Q: What does DFT-PBEsol give for TaNbO5 (Pmc21)?
A: The conventional cell volume (Z = 2) is 171.6 Å³.

Q: What does optB88-vdW give for AlPdRhZn (F-43m, cubic)?
A: The cell volume V is 223.3 Å³ and the number of atoms in the cell is 16.

Q: What does DFT-r2SCAN give for Al₂C₅Ti₂W₄ (P-6m2, hexagonal)?
A: The unit cell volume is 152.9 Å³ and the number of formula units Z is 1.

Task: estimate the DFT-PBEsol result for TiW3 (Cmmm).
Answer: unit cell volume (8 atoms) 125.2 Å³